[r2SCAN+U] SrNi2V2O8 (R-3, rhombohedral): ab-plane hole mass = 2.4 m_0
[r2SCAN+rVV10] Pa3TeBr7 (P3m1, trigonal): ab-plane hole mass = 14 m_0, hole eff. mass (c direction) = 35 m_0
[r2SCAN+rVV10] C6H9ClN2 (P-1): m_h* at 4° from [10−1] = 1.5 m_0, m_h* at 15° from [1−11] = 4.1 m_0, m_h* at 23° from [110] = 4.5 m_0
[r2SCAN+rVV10] RbNaLiBr3 (C2/m, monoclinic): m_h* at 29° from [101] = 11 m_0, hole effective mass along b = 15 m_0, m_h* at 17° from [10−1] = 18 m_0
[r2SCAN meta-GGA] Sr2ZnInO5 (Cmc21): hole eff. mass (c direction) = 2.3 m_0, hole effective mass along b = 2.4 m_0, m_h* (∥ a) = 2.8 m_0
[r2SCAN meta-GGA] Sr4Ta2O9 (P21/c, monoclinic): hole effective mass at 4° from the a axis = 5.0 m_0, hole effective mass along b = 6.0 m_0, hole effective mass m_h* at 4° from the (001) normal = 9.4 m_0
[r2SCAN+U] LiCo(SeO4)2 (C2/m): hole effective mass along b = 1.6 m_0, m_h* at 19° from [101] = 6.7 m_0, m_h* at 6° from [10−1] = 21 m_0
[r2SCAN meta-GGA] beta-Rb2CO3 (Pnma): hole effective mass along b = 4.1 m_0, hole eff. mass (c direction) = 5.4 m_0
[r2SCAN+rVV10] ZnIn2Se4 (P3m1): ab-plane hole mass = 0.50 m_0
[r2SCAN+rVV10] K3NaSn3Se8 (P4/nbm, tetragonal): ab-plane hole mass = 1.2 m_0, hole eff. mass (c direction) = 34 m_0
[r2SCAN+rVV10] K3Na2AuP2 (P63/mmc, hexagonal): ab-plane hole mass = 2.8 m_0, hole eff. mass (c direction) = 2.1 m_0
[r2SCAN meta-GGA] ZnGaAlSe4 (I-4, tetragonal): ab-plane hole mass = 0.60 m_0, hole eff. mass (c direction) = 1.0 m_0